Simulation summary

RuPd4Pt5 in P4/mmm by DFT-r2SCAN → Bader volume averaged over Ru sites 12.9 Å^3, Bader volume averaged over Pd sites 14.0 Å^3, Bader volume averaged over Pt sites 16.1 Å^3
orthorhombic intermetallic MgHf₃In₄ in #53 by DFT-r2SCAN → Bader volume averaged over Mg sites 6.9 Å^3, Bader volume averaged over Hf sites 19.4 Å^3, Bader volume averaged over In sites 26.7 Å^3
SrCaSn2 in P4/mmm by DFT-r2SCAN → Bader volume averaged over Sr sites 20.1 Å^3, Bader volume averaged over Ca sites 15.9 Å^3, Bader volume averaged over Sn sites 41.8 Å^3
triclinic C₁₄H₁₃BrHgI₂N₄ in #2 by r²SCAN+rVV10 → Bader volume averaged over Hg sites 26.0 Å^3, Bader volume averaged over C sites 10.2 Å^3, Bader volume averaged over N sites 12.3 Å^3, Bader volume averaged over H sites 6.6 Å^3, Bader volume averaged over I sites 52.9 Å^3, Bader volume averaged over Br sites 35.4 Å^3
monoclinic lanthanum silicide La₂Si in #12 by DFT-r2SCAN → Bader volume averaged over La sites 30.9 Å^3, Bader volume averaged over Si sites 29.5 Å^3
anti-Ruddlesden–Popper Ca₄As₂O in #139 by DFT-r2SCAN → Bader volume averaged over Ca sites 14.0 Å^3, Bader volume averaged over As sites 43.6 Å^3, Bader volume averaged over O sites 15.1 Å^3
monoclinic Ca(NH₂SO₃)₂·4H₂O in #15 by r²SCAN+rVV10 → Bader volume averaged over Ca sites 11.6 Å^3, Bader volume averaged over N sites 16.6 Å^3, Bader volume averaged over H sites 2.2 Å^3, Bader volume averaged over S sites 3.8 Å^3, Bader volume averaged over O sites 16.4 Å^3
monoclinic C₁₂H₁₀Br₆CuN₂O₂ in #14 by r²SCAN+rVV10 → Bader volume averaged over N sites 14.5 Å^3, Bader volume averaged over H sites 4.9 Å^3, Bader volume averaged over Cu sites 11.5 Å^3, Bader volume averaged over C sites 10.1 Å^3, Bader volume averaged over O sites 13.8 Å^3, Bader volume averaged over Br sites 36.6 Å^3
trigonal cadmium scandium neptunium oxide CdScNpO₆ in #163 by DFT-r2SCAN → Bader volume averaged over Cd sites 15.0 Å^3, Bader volume averaged over Sc sites 8.5 Å^3, Bader volume averaged over Np sites 13.3 Å^3, Bader volume averaged over O sites 14.1 Å^3
hexagonal strontium palladium germanide SrPd₂Ge in #194 by DFT-r2SCAN → Bader volume averaged over Sr sites 20.0 Å^3, Bader volume averaged over Pd sites 22.8 Å^3, Bader volume averaged over Ge sites 21.6 Å^3
La2Pt6SiSb in Pmmn by DFT-r2SCAN → Bader volume averaged over La sites 21.1 Å^3, Bader volume averaged over Pt sites 22.6 Å^3, Bader volume averaged over Si sites 9.5 Å^3, Bader volume averaged over Sb sites 21.9 Å^3
Ba2ScInTe5 in Cmc21 by r²SCAN+rVV10 → Bader volume averaged over Ba sites 28.5 Å^3, Bader volume averaged over Sc sites 12.5 Å^3, Bader volume averaged over In sites 23.1 Å^3, Bader volume averaged over Te sites 44.8 Å^3
tetragonal intermetallic Pd₆CuZn₂ in #136 by DFT-r2SCAN → Bader volume averaged over Pd sites 15.8 Å^3, Bader volume averaged over Cu sites 10.8 Å^3, Bader volume averaged over Zn sites 10.9 Å^3
orthorhombic Cl5 Cs2 Ge1 Na1 in #36 by r²SCAN+rVV10 → Bader volume averaged over Cs sites 37.7 Å^3, Bader volume averaged over Na sites 10.6 Å^3, Bader volume averaged over Ge sites 19.4 Å^3, Bader volume averaged over Cl sites 34.8 Å^3
cubic intermetallic CeV₂Al₂₀ in #227 by DFT-r2SCAN → Bader volume averaged over Ce sites 20.5 Å^3, Bader volume averaged over V sites 15.0 Å^3, Bader volume averaged over Al sites 16.2 Å^3
monoclinic intermetallic La₂Pt₂Ag₃ in #12 by DFT-r2SCAN → Bader volume averaged over La sites 21.5 Å^3, Bader volume averaged over Pt sites 24.9 Å^3, Bader volume averaged over Ag sites 20.9 Å^3
monoclinic lanthanum yttrium selenide LaY₄Se₅ in #12 by DFT-r2SCAN → Bader volume averaged over La sites 23.4 Å^3, Bader volume averaged over Y sites 16.3 Å^3, Bader volume averaged over Se sites 31.8 Å^3
tetragonal intermetallic Pt₂MnIn in #139 by DFT-r2SCAN → Bader volume averaged over Pt sites 19.8 Å^3, Bader volume averaged over Mn sites 10.8 Å^3, Bader volume averaged over In sites 14.1 Å^3
Sr2Ir2GaSi in P4mm by DFT-r2SCAN → Bader volume averaged over Sr sites 22.6 Å^3, Bader volume averaged over Ir sites 22.9 Å^3, Bader volume averaged over Ga sites 26.0 Å^3, Bader volume averaged over Si sites 22.3 Å^3
orthorhombic intermetallic NiPt₃Ga in #63 by DFT-r2SCAN → Bader volume averaged over Ni sites 10.0 Å^3, Bader volume averaged over Pt sites 16.8 Å^3, Bader volume averaged over Ga sites 10.0 Å^3
monoclinic La2 O9 Si3 in #12 by DFT-r2SCAN → Bader volume averaged over La sites 17.4 Å^3, Bader volume averaged over Si sites 2.7 Å^3, Bader volume averaged over O sites 12.7 Å^3
cubic intermetallic ScHfFeRu in #216 by DFT-r2SCAN → Bader volume averaged over Sc sites 10.0 Å^3, Bader volume averaged over Hf sites 14.0 Å^3, Bader volume averaged over Fe sites 17.1 Å^3, Bader volume averaged over Ru sites 22.9 Å^3
Al2Si2O7 in C2/m by DFT-r2SCAN → Bader volume averaged over Al sites 3.5 Å^3, Bader volume averaged over Si sites 2.6 Å^3, Bader volume averaged over O sites 13.6 Å^3
tetragonal gadolinium nickel phosphide GdNi₄P₂ in #136 by DFT-r2SCAN → Bader volume averaged over Gd sites 14.9 Å^3, Bader volume averaged over Ni sites 11.2 Å^3, Bader volume averaged over P sites 15.2 Å^3
orthorhombic intermetallic La₃NiGa₂ in #62 by DFT-r2SCAN → Bader volume averaged over La sites 26.6 Å^3, Bader volume averaged over Ni sites 19.6 Å^3, Bader volume averaged over Ga sites 30.0 Å^3
C8H6N2O2 in P-1 by r²SCAN+rVV10 → Bader volume averaged over C sites 9.5 Å^3, Bader volume averaged over H sites 4.5 Å^3, Bader volume averaged over O sites 15.0 Å^3, Bader volume averaged over N sites 19.7 Å^3
tetragonal intermetallic ScHfZn in #107 by DFT-r2SCAN → Bader volume averaged over Sc sites 12.9 Å^3, Bader volume averaged over Hf sites 24.1 Å^3, Bader volume averaged over Zn sites 22.6 Å^3
tetragonal rubidium silver lutetium fluoride Rb₂AgLuF₆ in #87 by DFT-r2SCAN → Bader volume averaged over Rb sites 26.1 Å^3, Bader volume averaged over Ag sites 19.5 Å^3, Bader volume averaged over Lu sites 11.6 Å^3, Bader volume averaged over F sites 16.3 Å^3
La3Mg4Ge4 in Immm by DFT-r2SCAN → Bader volume averaged over La sites 26.3 Å^3, Bader volume averaged over Mg sites 8.7 Å^3, Bader volume averaged over Ge sites 37.8 Å^3
tetragonal strontium gold tin germanide SrAu₂SnGe in #129 by DFT-r2SCAN → Bader volume averaged over Sr sites 19.4 Å^3, Bader volume averaged over Au sites 26.6 Å^3, Bader volume averaged over Sn sites 24.4 Å^3, Bader volume averaged over Ge sites 19.0 Å^3
monoclinic calcium lanthanum uranium oxide Ca₂LaUO₆ in #7 by r²SCAN+U → Bader volume averaged over Ca sites 12.1 Å^3, Bader volume averaged over La sites 18.8 Å^3, Bader volume averaged over U sites 15.1 Å^3, Bader volume averaged over O sites 15.2 Å^3
trigonal thallium magnesium plutonium chloride TlMgPuCl₆ in #163 by r²SCAN+U → Bader volume averaged over Tl sites 34.4 Å^3, Bader volume averaged over Mg sites 5.6 Å^3, Bader volume averaged over Pu sites 20.8 Å^3, Bader volume averaged over Cl sites 34.7 Å^3